Simulation summary

Task: estimate the DFT-r2SCAN result for Ba4Ag (P4/nbm).
Answer: energy above the ground-state hull 58 meV atom⁻¹, cohesive energy 2.25 eV atom⁻¹, N(EF) 1.20 per eV per atom, bare Sommerfeld coefficient 14.10 mJ/(mol K²) and crystallographic density Dx 4.04 g/cc

Task: estimate the r2SCAN+rVV10 result for YIn3Te4 (R-3m).
Answer: energy above the ground-state hull 62 meV atom⁻¹, cohesive energy 3.53 eV atom⁻¹, N(EF) 0.21 per eV per atom, bare Sommerfeld coefficient 3.92 mJ/(mol K²), crystallographic density Dx 6.19 g/cc and heat of formation with spin-orbit effects included -0.732 eV atom⁻¹